Computed values

[DFT-r2SCAN] Co3HfSi2 [C2/m]: density of states at the Fermi level = 0.41 per eV per atom
[r²SCAN0] Ba2In2Se5 [Pbca], on the r2SCAN+rVV10 structure: calculated minimum direct band gap = 3.31 eV
[r²SCAN+U] CuGd3O6 [Cmmm]: calculated band gap Eg = 0.5 eV
[DFT-r2SCAN] AgAsO4 [C2/c], 300 K: κ_lat = 9.2 W/m-K, kL (no isotope scattering) = 9.3 W/m-K, lattice thermal conductivity at a grain size of 100 nm = 6.1 W/m-K, lattice thermal diffusivity = 4.6 mm²/s, CV/V = 2.01 MJ/(m³ K), Cv-weighted anharmonic phonon linewidth as % of frequency = 1.4
[DFT-HSE06] zinc-blende SeZn [F-43m], vacancy–Li defect pair (Vac_Se–Li_Zn): charge-state transition level (+/−) referenced to the VBM = 1.68 eV, charge-state transition level (+/−) under the CBM = 0.73 eV
[DFT-HSE06] amorphous TiO2, La on the Ti site, mean value for the sites sampled (remark: this method missed its lab check; a learned potential made the glass; only 1 of 6 sites gave a value): vertical (Franck–Condon) -1 → 0 transition level above the VBM = 0.20 eV, vertical charge transition level below the CBM, charge -1 to 0 = 4.03 eV
[r²SCAN + SOC] Na2Sc2Se6Zr [C2/m]: spin splitting of the valence band = 0.00 meV, valence-band spin-splitting coefficient α = 0.00 eV Å, SOC-induced conduction-band spin splitting = 0.00 meV, spin-splitting coefficient α for conduction electrons = 0.00 eV Å
[DFT-r2SCAN] Na4P4SiSr2 [Cc]: Vzz at the Si nucleus = 1.10 ×10²¹ V/m², (Vxx − Vyy)/Vzz at the Si site = 0.96
[r²SCAN + SOC] C17H11NO4 [P-1]: spin splitting of the valence band = 0.00 meV, valence-band spin-splitting coefficient α = 0.00 eV Å, SOC-induced conduction-band spin splitting = 0.00 meV, spin-splitting coefficient α for conduction electrons = 0.00 eV Å
[DFT-HSE06] CuAu-I ordered In0.5Ga0.5As, vacancy–Zn defect pair (Vac_In–Zn_Ga), ordered alloy (remark: Zn_Ga–v_In(0) can rearrange into a lower defect; the host may rearrange around Zn_Ga–v_In(0)): total magnetization for charge state q = 0 = 0 μB
[DFT-r2SCAN] Rh3ScZn2 [P-3m1]: perceptual lightness L* = 76, a* value = 5, CIE b* = 3, C*ab = 6
[an optimally tuned hybrid with spin-orbit coupling] Al5As3Se3 [Cm]: calculated band gap Eg = 2.4 eV
[DFT-r2SCAN] HfMgO6Tl2 [R3]: formation energy from the elements = -2.1 eV/atom
[DFT-r2SCAN] Ga3Ni4Sc2 [Cmce]: 3d-projected electron count per Sc site in the occupied bands = 1.8, scandium 3d band centre (filled states only, Fermi level at zero) = -2.21 eV, 3d-projected electron count per Ni site in the occupied bands = 8.9, nickel 3d band centre (filled states only, Fermi level at zero) = -2.09 eV, 4s-projected electron count per Ga site in the occupied bands = 1.2, gallium 4s band centre (filled states only, Fermi level at zero) = -7.26 eV
[DFT-r2SCAN] Al5As7In2 [I-4m2]: formation energy from the elements = -0.6 eV/atom
[DFT-r2SCAN] Al4Cu3Rh [P4/mmm]: distance between the nearest copper and aluminum atoms = 2.55 Å, distance between the nearest rhodium and aluminum atoms = 2.56 Å
[DFT-r2SCAN] B2MgRu2 [P4/mbm]: nearest-neighbour spacing d(B–B) = 2.03 Å, distance between the nearest ruthenium and boron atoms = 2.23 Å, distance between the nearest magnesium and boron atoms = 2.43 Å
[DFT-r2SCAN] Ba2LiN4Re [P21/m], (10-1)-oriented surface, terminated by Ba over Li: outward displacement of the outermost Ba atoms relative to the slab centre = -0.07 Å
[DFT-r2SCAN] BaMg2In2 [P4/mmm]: 5p-projected electron count per Ba site in the occupied bands = 6.0, barium 5p band centre (filled states only, Fermi level at zero) = -13.87 eV, 5s-projected electron count per In site in the occupied bands = 1.5, indium 5s band centre (filled states only, Fermi level at zero) = -5.41 eV, 5p-projected electron count per In site in the occupied bands = 3.1, indium 5p band centre (filled states only, Fermi level at zero) = -1.77 eV
[MACE-MPA-0 (machine-learned potential)] BaCuGaZn2 [Imm2]: lowest zone-center optical phonon frequency (negative if imaginary) = 38.12 cm^-1
[r²SCAN+rVV10 shifted to the HSE06 gap] Br5CsZn2 [P21/m]: refractive index n (λ → ∞) = 1.84, high-frequency dielectric constant = 3.38, refractive index at 589 nm = 1.88, long-wavelength Δn = 0.066, refractive-index anisotropy at 589 nm = 0.071, νd = 29
[DFT-r2SCAN] InNb5Ru6 [P2/m]: Drude plasma energy ħΩ_p = 3.02 eV, root mean square (RMS) electron velocity on the Fermi surface = 2.58 ×10⁵ m/s, ρλ = 15.3 ×10⁻¹⁶ Ω m², minimum plasma frequency = 2.38 eV, maximum plasma energy ħω_p = 3.82 eV, product of bulk resistivity and mean free path (ρ0λ) along the optimal axis = 9.92 ×10⁻¹⁶ Ω m²
[DFT-r2SCAN] Cu2IrZn [P4/mmm]: interband imaginary permittivity ε″ at 0.5 eV = 20, interband imaginary permittivity ε″ at 0.75 eV = 28, interband imaginary permittivity ε″ at 1 eV = 33, interband imaginary permittivity ε″ at 1.25 eV = 23, interband imaginary permittivity ε″ at 1.5 eV = 23, interband imaginary permittivity ε″ at 2 eV = 23
[r²SCAN+rVV10] Ag3Te4V [P-43m]: B/G = 2.66, longitudinal elastic wave velocity (vl) = 2.37 km/s, shear sound velocity = 1.19 km/s, Debye velocity = 1.33 km/s, Debye characteristic temperature = 126 K, κ_min = 0.26 W/m-K